{"formula": "yttrium scandium indium nitride (YScInN₃)", "sg": "Imm2", "xc": "PET-OMat-S (machine-learned potential)", "volume of the conventional unit cell [Å³]": 157.6, "number of atoms in the cell": 12}
{"formula": "β-Zn₂(SeO₃)Cl₂", "xc": "r2SCAN+rVV10", "cell volume [Å³]": 580.5, "number of formula units Z": 4, "volume per atom [Å³]": 18.14}
{"formula": "CsRbH2Te2", "sg": "Pm", "xc": "r2SCAN+SOC", "volume of the unit cell [Å³]": 227.2, "number of formula units Z": 1}
{"formula": "potassium hafnium sulfide (K₂HfS₃)", "sg": "Cmc2₁", "xc": "r2SCAN+rVV10", "cell volume [Å³]": 674.6, "number of atoms in the cell": 24}